calcium lanthanum yttrium oxide (Ca2La3YO8) (No. 38) / MACE-MPA-0 (machine-learned potential) / unit cell volume 450.9 Å³ / number of atoms in the cell 28
LaPtAu (Pmma) / DFT-r2SCAN / volume of the conventional unit cell (18 atoms) 410.2 Å³
vanadium molybdenum manganese boride (VMo2MnB8) (No. 160) / DFT-r2SCAN / cell volume V (hexagonal axes, Z = 3) 303.1 Å³
Rb3K3OSe2 (No. 42) / DFT-PBEsol / volume of the unit cell (Z = 4) 1100 Å³
lead indium chloride (Pb2InCl5) (No. 38) / HSEsol / cell volume V (Z = 2) 468.6 Å³
lanthanum yttrium lutetium oxide (LaY2LuO6) (No. 8) / DFT-PBE / volume of the unit cell 289.8 Å³ / number of atoms in the cell 20
Al2NP (No. 187) / PBE+D3(BJ) / unit-cell volume (4 atoms) 76.92 Å³
Ba-Sr-Pt compound Ba3Sr2Pt (No. 71) / DFT-PBEsol / cell volume V (Z = 2) 591.3 Å³
HgZn3S2Se2 (No. 35) / DFT-PBEsol / volume of the conventional unit cell 354.8 Å³ / number of atoms in the cell 16
Gd-Y-Pt-Sn compound GdYPt2Sn2 (No. 160) / PET-OMat-S (machine-learned potential) / unit cell volume (hexagonal axes, 18 atoms) 447.5 Å³ / volume per atom 24.86 Å³
PtMg2 (Fm-3m) / DFT-PBEsol / unit-cell volume 240.2 Å³ / number of formula units Z 4 / volume per atom 20.02 Å³
silver silicide (Ag7Si) (No. 225) / WC / unit cell volume (Z = 4) 527.5 Å³
zirconium tantalum silicide (ZrTaSi) (No. 139) / DFT-HSE06 / volume of the conventional unit cell 216.6 Å³ / number of formula units Z 4
Mo8FeW (P-1) / DFT-HSE06 (remark: not the ground state) / volume of the conventional unit cell (Z = 1) 152.4 Å³
Zr4SnC2Te (No. 187) / DFT-r2SCAN / cell volume V (8 atoms) 145.6 Å³
Sc2O3 (scandium oxide) (No. 167) / r²SCAN+U / volume of the conventional unit cell (hexagonal axes, 30 atoms) 350.1 Å³
ω-molybdenum / vdW-DF3-opt1 / unit-cell volume (3 atoms) 47.37 Å³
Hf-Pd-Ag compound Hf2Pd3Ag (No. 99) / LAK / unit cell volume 108.9 Å³ / number of atoms in the cell 6 / volume per atom 18.16 Å³
In4TiVF2Cl8 (No. 139) / DFT-PBEsol / volume of the unit cell (Z = 2) 810.3 Å³
SrRhO6Br (No. 149) / MACE-MPA-0+D3(BJ) (machine-learned potential) / cell volume V (Z = 1) 127.6 Å³ / volume per atom 14.18 Å³
Hf-Co compound Hf3Co (No. 123) / DFT-PBEsol / volume of the unit cell 72.40 Å³ / number of atoms in the cell 4
cesium bismuth oxide (CsBi3O5) (No. 160) / DFT-r2SCAN / unit cell volume (hexagonal axes) 867.5 Å³ / number of atoms in the cell 27
Ba2ZrTiO6 (P4mm) / DFT-PBE / unit-cell volume 142.1 Å³ / number of formula units Z 1
calcium lead molybdenum oxide (Ca3PbMo2O10) (No. 25) / r²SCAN+rVV10 / unit-cell volume 266.4 Å³ / number of formula units Z 1 / volume per atom 16.65 Å³
Hf-Mn-Ni compound Hf2Mn3Ni (No. 166) / PET-OMat-S (machine-learned potential) / cell volume (hexagonal axes) 248.7 Å³ / number of atoms in the cell 18 / volume per atom 13.82 Å³
B2 TiAu (Pm-3m) / DFT-PBEsol / conventional cell volume 33.67 Å³ / number of formula units Z 1
zinc gallium selenide (ZnGa4Se5) (No. 164) / HSE06+D3 / cell volume 939.6 Å³ / number of formula units Z 4
GaSb3Se2Te4 (No. 8) / DFT (LDA) (remark: doubtful: the cells may differ in a second way, such as a distortion that only some of them made, so their differences needn't come from the stated change) / conventional cell volume 556.9 Å³ / number of atoms in the cell 20
Sr3Sc2Cr2As2O5 (I4/mmm) / SevenNet-l3i5 (machine-learned potential) / unit-cell volume (28 atoms) 484.4 Å³
W-Rh-Pt compound W2Rh9Pt (No. 123) / DFT-r2SCAN / cell volume V (Z = 1) 169.4 Å³
Nb-Mn-Pt compound Nb5MnPt4 (No. 123) / HISS / conventional cell volume (Z = 1) 156.4 Å³ / volume per atom 15.64 Å³
Ba2Ga3Al4Si (P-4m2) / DFT-r2SCAN / unit cell volume (Z = 1) 224.8 Å³